DFT results

Crystal & Symmetry & Functional & Reflectance at 450 nm [%] & Reflectance at 550 nm [%] & Reflectance at 633 nm [%] & Reflectance at 650 nm [%] \\
\hline
Al$_{9}$Pt$_{3}$Sr & R32 & r²SCAN & 45 & 43 & 44 & 44 \\